Simulation summary

With r²SCAN, we obtain for tetragonal Y2FeNiC in P4/mmm an energy above hull of 107 meV/atom, a cohesive energy of 5.27 eV/atom, a states at Fermi level of 0.54 per eV per atom, an unenhanced Sommerfeld coefficient of 6.40 mJ/(mol K²) and a density of 5.73 g/cm³.
With r²SCAN, we obtain for Y5Ru in P4/mmm an energy above hull of 101 meV/atom, a cohesive energy of 4.58 eV/atom, a states at Fermi level of 0.78 per eV per atom, an unenhanced Sommerfeld coefficient of 11.10 mJ/(mol K²) and a density of 5.21 g/cm³.
With r²SCAN, we obtain for tetragonal LaRh2Al2 in P4/nmm an energy above hull of 43 meV/atom, a cohesive energy of 5.34 eV/atom, a states at Fermi level of 0.46 per eV per atom, an unenhanced Sommerfeld coefficient of 5.35 mJ/(mol K²) and a density of 7.02 g/cm³.
Calculations on hexagonal NdNiAl in P-62m with r²SCAN yield an energy above hull of 7 meV/atom, a states at Fermi level of 0.71 per eV per atom, an unenhanced Sommerfeld coefficient of 5.04 mJ/(mol K²) and a density of 6.61 g/cm³.
Calculations on Ti5CoGa4 in P4/mmm with r²SCAN yield an energy above hull of 49 meV/atom, a cohesive energy of 4.42 eV/atom, a states at Fermi level of 0.62 per eV per atom, an unenhanced Sommerfeld coefficient of 14.5 mJ/(mol K²) and a density of 6.38 g/cm³.
With r²SCAN, we obtain for tetragonal RhIrSn4 in P4/mmm an energy above hull of 3 meV/atom, a cohesive energy of 4.62 eV/atom, a states at Fermi level of 0.33 per eV per atom, an unenhanced Sommerfeld coefficient of 4.62 mJ/(mol K²), a density of 9.96 g/cm³ and a formation energy with spin-orbit coupling of -0.339 eV/atom.
With r²SCAN, we obtain for tetragonal Mg4Ru in I4/m an energy above hull of 51 meV/atom, a cohesive energy of 2.65 eV/atom, a states at Fermi level of 0.43 per eV per atom, an unenhanced Sommerfeld coefficient of 5.00 mJ/(mol K²) and a density of 3.53 g/cm³.
Calculations on orthorhombic Cu3ZnAl2 in Imma with r²SCAN yield an energy above hull of 19 meV/atom, a cohesive energy of 3.58 eV/atom, a states at Fermi level of 0.15 per eV per atom, an unenhanced Sommerfeld coefficient of 2.16 mJ/(mol K²) and a density of 6.76 g/cm³.
Calculations on ZrAs2 in Pnma with r²SCAN yield an energy above hull of 0.0 meV/atom, a cohesive energy of 4.77 eV/atom, a states at Fermi level of 0.12 per eV per atom, an unenhanced Sommerfeld coefficient of 0.84 mJ/(mol K²) and a density of 6.95 g/cm³.
Calculations on trigonal Ca2In3Ga in P3m1 with r²SCAN yield an energy above hull of 21 meV/atom, a cohesive energy of 2.94 eV/atom, a states at Fermi level of 0.13 per eV per atom, an unenhanced Sommerfeld coefficient of 1.74 mJ/(mol K²) and a density of 5.35 g/cm³.
Calculations on tetragonal Ca2CuAu3Al4 in P-4m2 with r²SCAN yield an energy above hull of 33 meV/atom, a cohesive energy of 3.87 eV/atom, a states at Fermi level of 0.40 per eV per atom, an unenhanced Sommerfeld coefficient of 9.5 mJ/(mol K²), a density of 7.16 g/cm³ and a formation energy with spin-orbit coupling of -0.627 eV/atom.
Calculations on orthorhombic Y2ZnIn3 in Pmm2 with r²SCAN yield an energy above hull of 46 meV/atom, a cohesive energy of 3.36 eV/atom, a states at Fermi level of 0.45 per eV per atom, an unenhanced Sommerfeld coefficient of 6.42 mJ/(mol K²) and a density of 6.81 g/cm³.
Calculations on hexagonal Zr2CrAl3 in P63/mmc with r²SCAN yield an energy above hull of 9 meV/atom, a cohesive energy of 4.75 eV/atom, a states at Fermi level of 0.52 per eV per atom, an unenhanced Sommerfeld coefficient of 7.38 mJ/(mol K²) and a density of 4.93 g/cm³.
Calculations on rhombohedral Fr2CaZn3F12 in R-3m with r²SCAN yield an energy above hull of 0.0 meV/atom, a states at Fermi level of 0.28 per eV per atom, an unenhanced Sommerfeld coefficient of 11.9 mJ/(mol K²), a density of 5.12 g/cm³ and a formation energy with spin-orbit coupling of -2.705 eV/atom.
Calculations on triclinic LaNiCu2 in P-1 with r²SCAN yield an energy above hull of 21 meV/atom, a cohesive energy of 4.28 eV/atom, a states at Fermi level of 0.52 per eV per atom, an unenhanced Sommerfeld coefficient of 4.88 mJ/(mol K²) and a density of 7.91 g/cm³.
With r2SCAN+rVV10, we obtain for CaEuSe2 in R-3m an energy above hull of 12 meV/atom, a cohesive energy of 4.84 eV/atom, a states at Fermi level of 0.18 per eV per atom, an unenhanced Sommerfeld coefficient of 1.72 mJ/(mol K²) and a density of 5.37 g/cm³.
With r²SCAN, we obtain for tetragonal SrAu3Ga in I4mm an energy above hull of 17 meV/atom, a cohesive energy of 3.58 eV/atom, a states at Fermi level of 0.41 per eV per atom, an unenhanced Sommerfeld coefficient of 4.85 mJ/(mol K²), a density of 11.15 g/cm³ and a formation energy with spin-orbit coupling of -0.597 eV/atom.
With r²SCAN, we obtain for Ti10Ge3As3 in P-62m an energy above hull of 14 meV/atom, a cohesive energy of 5.06 eV/atom, a states at Fermi level of 0.68 per eV per atom, an unenhanced Sommerfeld coefficient of 25.4 mJ/(mol K²) and a density of 6.01 g/cm³.
Calculations on Ba3Pd2ScO9 in P-3m1 with r²SCAN yield an energy above hull of 59 meV/atom, a cohesive energy of 5.03 eV/atom, a states at Fermi level of 0.54 per eV per atom, an unenhanced Sommerfeld coefficient of 19.2 mJ/(mol K²) and a density of 6.73 g/cm³.
Calculations on tetragonal Hf4CoSi in P4/mcc with r²SCAN yield an energy above hull of 83 meV/atom, a cohesive energy of 6.26 eV/atom, a states at Fermi level of 0.97 per eV per atom, an unenhanced Sommerfeld coefficient of 13.80 mJ/(mol K²), a density of 12.16 g/cm³ and a formation energy with spin-orbit coupling of -0.456 eV/atom.
Calculations on rhombohedral GaCr3VSe8 in R3m with r²SCAN yield an energy above hull of 10 meV/atom, a cohesive energy of 3.76 eV/atom, a states at Fermi level of 0.32 per eV per atom, an unenhanced Sommerfeld coefficient of 9.9 mJ/(mol K²) and a density of 5.39 g/cm³.
With r²SCAN, we obtain for monoclinic Ti6P2O in C2/m an energy above hull of 17 meV/atom, a cohesive energy of 5.61 eV/atom, a states at Fermi level of 0.57 per eV per atom, an unenhanced Sommerfeld coefficient of 12.06 mJ/(mol K²) and a density of 4.89 g/cm³.
With r²SCAN, we obtain for L21 Pd2HfSn an energy above hull of 59 meV/atom, a cohesive energy of 5.16 eV/atom, a states at Fermi level of 0.38 per eV per atom, an unenhanced Sommerfeld coefficient of 3.56 mJ/(mol K²), a density of 12 g/cm³ and a formation energy with spin-orbit coupling of -0.700 eV/atom.
With r²SCAN, we obtain for rhombohedral CsPd2Hg in R-3m an energy above hull of 0.0 meV/atom, a cohesive energy of 2.55 eV/atom, a states at Fermi level of 0.28 per eV per atom, an unenhanced Sommerfeld coefficient of 2.68 mJ/(mol K²), a density of 7.58 g/cm³ and a formation energy with spin-orbit coupling of -0.232 eV/atom.
Calculations on tetragonal CaCu4Sn2 in I4/mcm with r²SCAN yield an energy above hull of 24 meV/atom, a cohesive energy of 3.67 eV/atom, a states at Fermi level of 0.28 per eV per atom, an unenhanced Sommerfeld coefficient of 4.62 mJ/(mol K²), a density of 7.08 g/cm³ and a formation energy with spin-orbit coupling of -0.217 eV/atom.
Calculations on orthorhombic Ag14ZnIn in Amm2 with r²SCAN yield an energy above hull of 16 meV/atom, a cohesive energy of 2.76 eV/atom, a states at Fermi level of 0.31 per eV per atom, an unenhanced Sommerfeld coefficient of 11.7 mJ/(mol K²) and a density of 10.09 g/cm³.
With r²SCAN, we obtain for orthorhombic SrLa2Mg in Immm an energy above hull of 86 meV/atom, a cohesive energy of 2.83 eV/atom, a states at Fermi level of 1.07 per eV per atom, an unenhanced Sommerfeld coefficient of 10.08 mJ/(mol K²) and a density of 4.32 g/cm³.
With r2SCAN+rVV10, we obtain for La2SeS in R-3m an energy above hull of 0.0 meV/atom, a cohesive energy of 5.93 eV/atom, a states at Fermi level of 0.49 per eV per atom, an unenhanced Sommerfeld coefficient of 4.56 mJ/(mol K²) and a density of 6.05 g/cm³.
Experiment gives Te (P3121) a cohesive energy of 196.73 kJ/mol, or 2.039 eV per atom (enthalpy of atomization at 298 K). Experiment gives Te (amorphous) a formation enthalpy of 2.7 kcal/mol (298 K, relative to crystalline Te). Experiment gives Te (hexagonal-rhombohedral, P3121) a density of 6.24 g/cm³ (293 K). With r2SCAN+rVV10, we obtain for orthorhombic Te in Cmmm an energy above hull of 127 meV/atom, a cohesive energy of 2.38 eV/atom, a states at Fermi level of 0.49 per eV per atom, an unenhanced Sommerfeld coefficient of 1.15 mJ/(mol K²), a density of 6.17 g/cm³ and a formation energy with spin-orbit coupling of 0.120 eV/atom.
With r²SCAN, we obtain for triclinic Ba5In5O12 in P-1 an energy above hull of 76 meV/atom, a cohesive energy of 4.78 eV/atom, a states at Fermi level of 0.08 per eV per atom, an unenhanced Sommerfeld coefficient of 4.0 mJ/(mol K²) and a density of 6.45 g/cm³.
Calculations on tetragonal WNi6Ag in P4/mmm with r²SCAN yield an energy above hull of 104 meV/atom, a cohesive energy of 4.78 eV/atom, a states at Fermi level of 0.46 per eV per atom, an unenhanced Sommerfeld coefficient of 8.64 mJ/(mol K²), a density of 11.31 g/cm³ and a formation energy with spin-orbit coupling of 0.067 eV/atom.
Calculations on ErNiGe in Pnma with r²SCAN yield an energy above hull of 0.0 meV/atom, a states at Fermi level of 0.51 per eV per atom, an unenhanced Sommerfeld coefficient of 3.63 mJ/(mol K²) and a density of 9.68 g/cm³.